First-principles data

Ni8Rh in I4/mmm by DFT (r2SCAN) -> mean atoms-in-molecules (AIM) basin volume for Ni 10.6 Å^3, mean atoms-in-molecules (AIM) basin volume for Rh 14.1 Å^3
InGeTe3 in R-3, -1.5% biaxial strain in the (0001) plane by PET-MAD-S 1.6+D3(BJ) (machine-learned potential) -> volume per atom 30.5 Å³ per atom